Task: estimate the r2SCAN+rVV10 result for TlMgAsO4·6H2O (Pmn21).
Answer: mean Bader basin volume (Tl) 33.5 Å³, mean Bader basin volume (Mg) 4.7 Å³, mean Bader basin volume (H) 1.5 Å³, mean Bader basin volume (As) 7.9 Å³ and mean Bader basin volume (O) 17.4 Å³

Q: What does r²SCAN give for Sc₄Rh₃Ga (P4/mmm, #123)?
A: The mean Bader basin volume (Sc) is 10.5 Å³, the mean Bader basin volume (Rh) is 23.7 Å³ and the mean Bader basin volume (Ga) is 23.6 Å³.

Task: estimate the r2SCAN+rVV10 result for NaGa(NH2)4 (P21/c).
Answer: mean Bader basin volume (Na) 9.4 Å³, mean Bader basin volume (Ga) 10.3 Å³, mean Bader basin volume (N) 19.3 Å³ and mean Bader basin volume (H) 4.6 Å³

Task: estimate the r²SCAN result for Cs₃AuGe₄ (Pmmn, #59).
Answer: mean Bader basin volume (Cs) 41.8 Å³, mean Bader basin volume (Au) 30.9 Å³ and mean Bader basin volume (Ge) 34.0 Å³

Q: What does r²SCAN give for CaLaCo₂ (Amm2, #38)?
A: The mean Bader basin volume (Ca) is 15.6 Å³, the mean Bader basin volume (La) is 27.0 Å³ and the mean Bader basin volume (Co) is 25.6 Å³.

Q: What does r2SCAN+rVV10 give for Ra2Cd2P3 (C2/m)?
A: The mean Bader basin volume (Ra) is 30.8 Å³, the mean Bader basin volume (Cd) is 21.6 Å³ and the mean Bader basin volume (P) is 30.9 Å³.

Q: What does r2SCAN+rVV10 give for Tl3Bi3TiSe8 (R-3m)?
A: The mean Bader basin volume (Tl) is 30.8 Å³, the mean Bader basin volume (Bi) is 23.8 Å³, the mean Bader basin volume (Ti) is 10.3 Å³ and the mean Bader basin volume (Se) is 32.5 Å³.

Task: estimate the r2SCAN+rVV10 result for K₃Pr₂YS₆ (C2/m, #12).
Answer: mean Bader basin volume (K) 21.0 Å³, mean Bader basin volume (Pr) 19.9 Å³, mean Bader basin volume (Y) 14.8 Å³ and mean Bader basin volume (S) 34.7 Å³

Task: estimate the r²SCAN result for Ti₁₀GaSb₆ (P3̄1m, #162).
Answer: mean Bader basin volume (Ti) 12.3 Å³, mean Bader basin volume (Ga) 21.7 Å³ and mean Bader basin volume (Sb) 27.9 Å³

Q: What does r²SCAN give for NaHgAsO₄ (Cmcm, #63)?
A: The mean Bader basin volume (Na) is 8.1 Å³, the mean Bader basin volume (Hg) is 20.1 Å³, the mean Bader basin volume (As) is 7.7 Å³ and the mean Bader basin volume (O) is 15.2 Å³.

Q: What does r2SCAN+rVV10 give for Ba₇Bi₂AsO₂ (I4/mmm, #139)?
A: The mean Bader basin volume (Ba) is 29.1 Å³, the mean Bader basin volume (Bi) is 60.1 Å³, the mean Bader basin volume (As) is 47.5 Å³ and the mean Bader basin volume (O) is 15.9 Å³.

Q: What does r²SCAN give for La₂RhGa₂ (C2/m, #12)?
A: The mean Bader basin volume (La) is 24.7 Å³, the mean Bader basin volume (Rh) is 23.1 Å³ and the mean Bader basin volume (Ga) is 22.4 Å³.

Task: estimate the r²SCAN result for Ba₆Rh₂Pt (P3̄1m, #162).
Answer: mean Bader basin volume (Ba) 38.9 Å³, mean Bader basin volume (Rh) 43.2 Å³ and mean Bader basin volume (Pt) 47.6 Å³

Q: What does r²SCAN give for Cu₅O₄(AsO₄)₂ (P1̄, #2)?
A: The mean Bader basin volume (Cu) is 8.7 Å³, the mean Bader basin volume (As) is 7.9 Å³ and the mean Bader basin volume (O) is 13.4 Å³.

Q: What does r2SCAN+rVV10 give for PbGa₂ZrCl₈ (P2/m, #10)?
A: The mean Bader basin volume (Pb) is 24.9 Å³, the mean Bader basin volume (Ga) is 24.3 Å³, the mean Bader basin volume (Zr) is 11.8 Å³ and the mean Bader basin volume (Cl) is 32.5 Å³.

Task: estimate the r²SCAN result for Sc2Ru (I4/mmm).
Answer: mean Bader basin volume (Sc) 13.6 Å³ and mean Bader basin volume (Ru) 32.4 Å³